Crystal  Space group  Functional  Remark  Result
CrSe₄Te₂W₂  #156  LDA+U  not the ground state; doubtful  unit cell volume 192.1 Å³; number of formula units Z 1
Fe₅Sc  #191  DFT (r2SCAN)  -  unit cell volume 83.74 Å³; number of atoms in the cell 6
AsGa₄N₃  #8  GFN1-xTB (tight binding)  -  unit cell volume (Z = 2) 246.9 Å³
Ti2Ga  P63/mmc  optB88-vdW  -  unit cell volume 96.00 Å³; number of atoms in the cell 6
AuGa₅  #189  HISS+SOC  doubtful: it relaxed to a cell whose proportions differ from the given one's by over 8%  unit cell volume (Z = 1) 107.3 Å³
Au₃C₄Zr₆  #194  DFT (r2SCAN)  -  unit cell volume (26 atoms) 416.3 Å³
Ta₃Ti  #65  DFT (r2SCAN)  -  unit cell volume (8 atoms) 142.4 Å³
Ag₂AlY  #225  DFT (r2SCAN)  -  unit cell volume (16 atoms) 314.4 Å³; volume per atom 19.65 Å³